Computed values

[r2SCAN] Ba-Pd-In-Sn compound Ba2Pd3InSn4 (space group P-4m2, tetragonal): bandwidth of hyperbolic dispersion = 0.00 eV, mean imaginary part of the interband dielectric function from 800 to 2500 nm = 31
[r2SCAN] LaPdZnAl2 (space group Imm2): single-crystal elastic constant C11 = 142 GPa, single-crystal elastic constant C12 = 36.7 GPa, single-crystal elastic constant C13 = 75.7 GPa, single-crystal elastic constant C22 = 145 GPa, single-crystal elastic constant C23 = 76.2 GPa, single-crystal elastic constant C33 = 121 GPa
[r2SCAN] Ag7BiF12 (space group R-3): plasma frequency = 0.64 eV, rms Fermi velocity ⟨v_F²⟩^(1/2) = 0.65 ×10⁵ m/s, ρλ = 85.7 ×10⁻¹⁶ Ω m², ω_p,min = 0.41 eV, maximum plasma energy ħω_p = 0.72 eV, electrical resistivity times electron mean free path (ρ·λ) for transport along the best axis = 68.0 ×10⁻¹⁶ Ω m²
[r2SCAN+rVV10] AgMg(110) coating on ZrC(001) (rock salt structure): ideal work of separation (W_sep) = 1.72 J/m^2, W_ad (capped at 2γ_metal) = 1.72 J/m^2, equilibrium wetting angle θ_eq = 54.3 degrees, interfacial spacing d = 2.47 angstrom
[r2SCAN+rVV10 with HSE06 band edges] MgCu2GeTe4 (space group I-42m, tetragonal), aluminum substitutional on magnesium (Al_Mg): (+/0) CTL above the VBM = 0.85 eV, (+/0) CTL below the CBM = 0.03 eV
[r2SCAN] Be (space group P63/mmc, hexagonal): plasma frequency = 5.95 eV, rms Fermi velocity ⟨v_F²⟩^(1/2) = 13.8 ×10⁵ m/s, ρλ = 19.6 ×10⁻¹⁶ Ω m², ω_p,min = 4.98 eV, maximum plasma energy ħω_p = 6.37 eV, electrical resistivity times electron mean free path (ρ·λ) for transport along the best axis = 17.6 ×10⁻¹⁶ Ω m²
[r2SCAN + spin-orbit coupling] MgSb4Te7 (space group P-3m1, trigonal), electron transport (remark: The undoped crystal's own electrons and holes change the coefficient by 10 μV/K or more up to 10¹⁸ per cm³ at 300 K, up to 10¹⁹ at 600 K and up to 10¹⁹ at 900 K, and the second set's often at heavier doping and lower temperature too. Those values hang on the gap, and on giving electrons and holes the same relaxation time. r2SCAN can close a real gap. HSE06 gives these bands a gap of 0.12 eV): Seebeck coefficient (1e+20 cm⁻³ doping, 900 K) = -114 μV K⁻¹
[r2SCAN] silver copper aluminum oxide Ag2CuAlO4 (space group P2/m, monoclinic): Pugh's ductility index (B/G) = 3.09, longitudinal sound velocity = 5.87 km s⁻¹, transverse elastic wave velocity v_t = 2.79 km s⁻¹, v_m = 3.14 km s⁻¹, Debye temperature = 416 K, minimum lattice contribution to the thermal conductivity = 1.3 W/mK
[r2SCAN] tantalum zinc nitride Ta3ZnN (space group Cmcm, orthorhombic): volume = 14.2 Å^3/atom
[r2SCAN+U] Cs4CaMn3F12 (space group Im-3m): net spin moment = 0.00 μB/atom
[r2SCAN with HSE06 band edges] calcium titanium oxide CaTi2O5 (space group Pbam, orthorhombic), nickel substitutional on titanium (Ni_Ti), 4h site at (0.12, 0.64, 0.5) (remark: further charges may be stable): ZPL for capture of a valence-band hole (initial charge state -2) = 2.66 eV, relaxation energy for hole capture in charge state -2 = 0.96 eV, average vibrational quantum for hole capture by a center of charge -2 = 66 meV, S (Huang–Rhys, lower bound) for h⁺ capture at q = -2 = 14.5, classical energy barrier for hole capture by multiphonon emission at charge -2 = 0.75 eV, vertical emission energy for radiative hole capture by the -2 state = 1.70 eV
[r2SCAN] vanadium germanide V3Ge5 (space group Pnna, orthorhombic): heat of formation = -0.12 eV/atom
[r2SCAN shifted to the HSE06 gap] K2TiW3O12 (space group R-3m): refractive index in the long-wavelength limit = 2.18, high-frequency dielectric constant = 4.75, n(589 nm) = 2.29, Δn (long-wavelength limit) = 0.090, refractive-index anisotropy at 589 nm = 0.102, ν_d = 15
[r2SCAN] IrTl/amorphous HfO2 (remark: a learned potential made the glass): vacuum WF of the gate electrode with the dielectric removed = 3.72 eV, work of separation W_sep without relaxation = 0.331 J/m^2
[r2SCAN+rVV10] InPS4 (space group P-1): E(VB) − E(VB−1) = 0.04 eV
[r2SCAN+U] scandium indium chromium oxide ScIn2CrO6 (space group R3, rhombohedral): nearest-neighbour Cr–O distance = 2.00 angstrom, nearest-neighbour Sc–O distance = 2.05 angstrom, nearest-neighbour In–O distance = 2.12 angstrom